Simulation summary

With r²SCAN, at 300 K with vibrations, we obtain for Cu13Al3 [P4/mmm] a phonon-corrected volume V at room temperature from the r2SCAN meta-GGA of 12.10 Å³/atom.
Calculations on RuRh3Be16Al4 [P3m1] with r²SCAN, at 300 K with vibrations yield a phonon-corrected volume V at room temperature from the r2SCAN meta-GGA of 9.59 Å³/atom.
With r²SCAN, at 300 K with vibrations, we obtain for Y7ZrW4N16 [P-1] a phonon-corrected volume V at room temperature from the r2SCAN meta-GGA of 15.31 Å³/atom.
With r²SCAN, at 300 K with vibrations, we obtain for BiCdO3 [R3] a phonon-corrected volume V at room temperature from the r2SCAN meta-GGA of 14.57 Å³/atom.